Computed values

DFT-HSE06 gives a (110) slab of Cu3PSe3S (Cm) (top layer a half layer of Cu, then Se, from the bulk band edges) a surface electron affinity of 3.95 eV.